{"formula": "Ca2Cl2NiO10Te4", "sg": "P-1", "xc": "r²SCAN+U", "average volume of calcium atoms by Bader partitioning [Å^3]": 12.0, "average volume of nickel atoms by Bader partitioning [Å^3]": 9.1, "average volume of tellurium atoms by Bader partitioning [Å^3]": 18.8, "average volume of chlorine atoms by Bader partitioning [Å^3]": 29.5, "average volume of oxygen atoms by Bader partitioning [Å^3]": 14.8}
{"formula": "Ba2SrO3", "sg": "Immm", "case": "Cl on O's site, site 4j at 0.5 0 0.15", "xc": "r²SCAN with HSE06 band edges", "remark": "further charges may be stable", "transition level ε(+/0) measured from the VBM [eV]": 3.54, "donor ionization energy (+/0) [eV]": 0.00}